According to r²SCAN+rVV10 with HSE06 band edges, antisite aluminum on the arsenic sublattice in K3AlAs2 in P-1 (Wyckoff position 2i (0.3, 0.66, 0.81)) has a (+/0) CTL above the VBM of 0.13 eV, a (+/0) CTL below the CBM of 1.02 eV, a (0/−) CTL above the VBM of 0.73 eV and a (0/−) CTL below the CBM of 0.42 eV.
At the PBEsol+DMFT level, FeIr2Ge in Fm-3m shows a maximum long-time d-shell magnetic moment in the paramagnetic phase of 2.781 Bohr magnetons and a max. d-shell μ_inst of 2.918 Bohr magnetons.
At the r2SCAN meta-GGA level, Zn7Be7Se10S4 in Fdd2 shows a shear modulus of elasticity of 44 GPa and an elastic modulus of 110 GPa.
According to r2SCAN meta-GGA, SrAu6Si2 in P4/mmm has a CIELAB lightness L* of 81, an a* of -1, a yellowness (b*) of 3 and a C* of 4.
According to DFT (PBEsol), Ta3Te in Pm-3n has a formation energy of 0.02 eV per atom.
According to r2SCAN meta-GGA, Ba2Ag3Zn4Ga in P-4m2 has an unscreened Drude plasma frequency ħω_p of 3.87 eV, a lowest bare plasma energy over all polarisations of 2.94 eV, an energy of the lowest plasmon mode of 9.46 eV, a localised surface plasmon Q factor (−ε1/ε2) for 633 nm light of 0.90, an absorptance averaged over the solar spectrum in the opaque limit of 29 % and a VLT (10 nm film) of 28 %.
At the r²SCAN+rVV10 level, a two-layer Nb3WSe8 slab shows a normal traction–separation stiffness of 76.9 GPa/nm, a shear stiffness of 19.4 GPa/nm and a van der Waals gap (nucleus to nucleus) of 3.07 Å.
According to SevenNet-0 (machine-learned potential), Sr4CoAu in P4/mmm has a highest phonon frequency at q = 0 for the cell used in the calculation of 113.1 cm-1.
At the r2SCAN meta-GGA level, K2AlH5 in P4/mmm shows a compression modulus of 22 GPa.
At the r²SCAN with HSE06 band edges level, hydrogen at an interstitial site in SrWO4 in P4/nbm (under the most favorable growth conditions for the defect) shows a defect formation energy E^f for a mid-gap Fermi level of 0.71 eV.
At the r2SCAN meta-GGA level, CaRhPdAs2 in I-4m2 shows a real part of the dielectric function at 633 nm of -0.90 and an imaginary part of the dielectric function at 633 nm of 10.
According to r2SCAN meta-GGA, Y6GaSe5 in C2/m has a formation energy of -1.87 eV per atom.
According to r²SCAN+rVV10, RbZnScSe3 in Cmcm has a centroid of the occupied Se 4p PDOS (E_VBM = 0) of -2.11 eV.
At the HSE06 hybrid DFT level, Cs6VCl8 in Fm-3m shows a theoretical band gap Eg of 3.16 eV.
At the r2SCAN meta-GGA level, a (10-1)-oriented surface of Th6N5 in C2/m shows a vacuum work function of 2.17 eV.
At the r²SCAN+rVV10 level, C10H15ClN4OSZn in P-1 shows an energy above the convex hull of 229 meV per atom, a cohesive energy per atom of 4.44 eV per atom and a D_calc of 1.77 g/cm^3.